{"compound": "Ti-Sn compound Ti4Sn", "space_group": "Imma", "method": "PBEsol+DMFT at 600 K with a fixed double counting", "magnetic ions' share of the states at the poorer edge of the gap by DMFT, taken as 0 if there is no gap or a wide band sets it [%]": 0.00, "electronic heat capacity coefficient by DMFT [mJ/(mol K²)]": 24.65}
{"compound": "Zr-Pd-Cu compound ZrPd2Cu", "space_group": "I4/mmm", "method": "r2SCAN", "energy above hull [meV/atom]": 24, "cohesive energy [eV/atom]": 5.06, "states at Fermi level [per eV per atom]": 0.39, "unenhanced Sommerfeld coefficient [mJ/(mol K²)]": 3.68, "density [g/cm³]": 9.85}
{"compound": "CuMn2O6", "space_group": "P-31m", "method": "r2SCAN+U", "energy above hull [meV/atom]": 151, "states at Fermi level [per eV per atom]": 0.41, "unenhanced Sommerfeld coefficient [mJ/(mol K²)]": 8.64, "density [g/cm³]": 5.26}
{"compound": "magnesium aluminum titanium sulfide Mg2Al3TiS8", "space_group": "R-3m", "method": "r2SCAN", "isochoric heat capacity (50 K) [J/(mol K)]": 41, "isochoric heat capacity (100 K) [J/(mol K)]": 140, "isochoric heat capacity (200 K) [J/(mol K)]": 260, "isochoric heat capacity (298 K) [J/(mol K)]": 304, "isochoric heat capacity (600 K) [J/(mol K)]": 337, "isochoric heat capacity (1000 K) [J/(mol K)]": 344}
{"compound": "ordered Ba0.75Ca0.25Mg2", "space_group": "R3m", "method": "r2SCAN", "energy above hull [meV/atom]": 19, "cohesive energy [eV/atom]": 1.91, "states at Fermi level [per eV per atom]": 0.99, "unenhanced Sommerfeld coefficient [mJ/(mol K²)]": 7.02, "density [g/cm³]": 2.74}
{"compound": "D03 YMg3", "space_group": "Fm-3m", "method": "r2SCAN", "energy above hull [meV/atom]": 0.0, "cohesive energy [eV/atom]": 2.41, "states at Fermi level [per eV per atom]": 0.45, "unenhanced Sommerfeld coefficient [mJ/(mol K²)]": 4.20, "density [g/cm³]": 2.75}
{"compound": "silver bismuth sulfide Ag2BiS3", "space_group": "P-1", "method": "r2SCAN", "energy above hull [meV/atom]": 43, "cohesive energy [eV/atom]": 3.02, "states at Fermi level [per eV per atom]": 0.41, "unenhanced Sommerfeld coefficient [mJ/(mol K²)]": 5.82, "density [g/cm³]": 6.78, "formation energy with spin-orbit coupling [eV/atom]": -0.156}
{"compound": "Nb4AlGeC2", "space_group": "P-6m2", "method": "r2SCAN", "energy above hull [meV/atom]": 46, "cohesive energy [eV/atom]": 6.64, "states at Fermi level [per eV per atom]": 0.30, "unenhanced Sommerfeld coefficient [mJ/(mol K²)]": 5.76, "density [g/cm³]": 7.11}